Simulation summary

Sr2TiIrO6 (Fm-3m) by DFT-r2SCAN -> lightness (L*) 58, a* (CIELAB colour) -10, CIE b* -1, CIELAB chroma C* 10
TaNbSnC (R-3m) by DFT-r2SCAN -> calculated density 10.27 g cm⁻³, crystal binding energy relative to isolated atoms 6.74 eV per atom, electronic DOS g(E$_F$) 0.569 per eV per atom
ilmenite-type TiZnO$_3$ (R$\bar{3}$), Nb at the Ti position (NbTi) by r²SCAN with HSE06 band edges -> number of unpaired electrons per defect of charge +1 0.00, number of unpaired electrons per defect of charge 0 1
InBa$_3$Se$_4$Cl(110) slab (I4/mcm), half a plane of Ba$_2$Cl$_2$ termination above 2 Se by r²SCAN+rVV10 -> surface energy σ 0.6 J/m2
Ni$_3$Sc (Pm$\bar{3}$m) by DFT-r2SCAN -> ΔE$_f$ -0.4 eV per atom
MoScBa$_2$O$_6$ (I4/mmm) by r²SCAN+U -> average Bader charge of Ba 1.58 e, average Bader charge of Sc 2.09 e, average Bader charge of Mo 2.64 e, average Bader charge of O -1.32 e
Ca2HfZrN4 (P2/m), electrons by r²SCAN with spin–orbit coupling (remark: The undoped crystal's own electrons and holes change the coefficient by 10 μV/K or more up to 10¹⁸ per cm³ at 900 K, and the second set's often at heavier doping and lower temperature too. Those values hang on the gap, and on giving electrons and holes the same relaxation time. r2SCAN usually makes a gap too narrow. HSE06 gives these bands a gap of 1.37 eV) -> peak τ-scaled power factor σS²/τ at 300 K 10 ×10¹⁰ W/(m K² s), peak τ-scaled power factor σS²/τ at 600 K 28 ×10¹⁰ W/(m K² s), peak τ-scaled power factor σS²/τ at 900 K 50 ×10¹⁰ W/(m K² s)
Mg5In3 (Fmmm), (001) surface, ending in MgIn over 2 Mg and, on the other side, ending in 2 Mg over In by DFT-r2SCAN -> average surface energy of the two slab faces 0.71 J/m2, mean tensile surface stress τ (in-plane average) 0.8 N/m
ZrSiSe(001)/PbSb$_2$O$_6$(10$\bar{1}$2) interface by r²SCAN+rVV10 -> d$_{min}$ (film–substrate) 2.16 angstrom, interfacial dipole energy 0.27 eV
MnAlH6 (R-3) by DFT-HSE06 (remark: doubtful: it relaxed to a cell whose proportions differ from the given one's by over 8%) -> ΔE$_f$ 0.1 eV per atom
BiPd$_6$Sr$_2$Sb (C2/m) by DFT-r2SCAN -> reflectance at 450 nm 50 %, reflectance at 550 nm 51 %, reflectance at 633 nm 52 %, reflectance at 650 nm 52 %
U2SiO8·2H2O (Fddd) by DFT-r2SCAN -> principal component of the electric field gradient at the uranium site 99.0 ×10²¹ V/m², EFG asymmetry parameter η at the U site 0.25, principal component of the electric field gradient at the hydrogen site 3.69 ×10²¹ V/m², EFG asymmetry parameter η at the H site 0.12, abs(C$_Q$) for H 0.255 MHz, highest NQR transition frequency for H 0.199 MHz
Al$_2$Pd$_6$La$_3$ (Im$\bar{3}$m) by DFT-r2SCAN -> on-site magnetic moment m_La 0.09 μ_B, on-site magnetic moment m_Pd 0.04 μ_B, on-site magnetic moment m_Al 0.05 μ_B
CuGd$_2$RbSe$_4$(001) slab (Cmcm), half a plane of RbCuSe termination above Se, from the bulk band edges by DFT-HSE06 -> surface electron affinity χ 3.3 eV
ZnAg$_3$Y$_4$ (Pmm2) by DFT-r2SCAN -> average Bader charge of Y 1.56 e, average Bader charge of Ag -1.60 e, average Bader charge of Zn -1.41 e
HfNI on MoSeTe by HSE06 with r²SCAN's spin-orbit shift -> calculated energy gap of MoSeTe 1.59 eV, calculated energy gap of HfNI 1.37 eV
Rh$_2$Mg$_3$ (I4/mmm) by DFT-r2SCAN -> ρλ along the worst axis 11.9 ×10⁻¹⁶ Ω m²
CuCo$_3$Sb$_{12}$ (R$\bar{3}$) by DFT-r2SCAN -> abs(C$_Q$) for Cu 2.99 MHz, highest NQR transition frequency for Cu 1.50 MHz
GaGeSe (R$\bar{3}$m) by r²SCAN+rVV10 and r²SCAN -> vibrational frequency with the highest IR intensity 199 cm^-1, IR intensity of the most intense mode 316 km/mol, total intensity of the IR-active modes 352 km/mol, highest LO frequency of the IR-active modes 286 cm^-1
PdLa$_2$Si$_2$ (C2/m) by DFT-r2SCAN -> Si–Si nearest-neighbor distance 2.38 angstrom, shortest Pd–Si distance 2.52 angstrom, shortest La–Si distance 3.09 angstrom
ullmannite-type IrSbSe (P213) by r²SCAN+rVV10 -> calculated lowest direct bandgap 1.67 eV
BaPt2ZnGa (I-4m2) by DFT-r2SCAN -> reflectance at 450 nm 46 %, reflectance at 550 nm 49 %, reflectance at 633 nm 56 %, reflectance at 650 nm 58 %
B$_2$Al$_3$N$_4$P (I$\bar{4}$m2) by TM -> direction-averaged hole mass m$_h$ (harmonic mean) 0.470 m_0
HgCaO$_2$ (R$\bar{3}$m) by HSE06+D3 -> total magnetic moment per atom 0.0 Bohr magnetons per atom